RbLi6(BO3)2F (space group Pnma) by DFT (r2SCAN) => molar heat capacity at constant volume at 50 K 40 J/(mol K), molar heat capacity at constant volume at 100 K 101 J/(mol K), molar heat capacity at constant volume at 200 K 203 J/(mol K), molar heat capacity at constant volume at 298 K 267 J/(mol K), molar heat capacity at constant volume at 600 K 349 J/(mol K), molar heat capacity at constant volume at 1000 K 378 J/(mol K)
orthorhombic Cs3Na2SnP3 (space group Cmce) by r2SCAN+rVV10 => molar heat capacity at constant volume at 50 K 95.4 J/(mol K), molar heat capacity at constant volume at 100 K 159.3 J/(mol K), molar heat capacity at constant volume at 200 K 202.5 J/(mol K), molar heat capacity at constant volume at 298 K 214.2 J/(mol K), molar heat capacity at constant volume at 600 K 221.4 J/(mol K), molar heat capacity at constant volume at 1000 K 223.2 J/(mol K)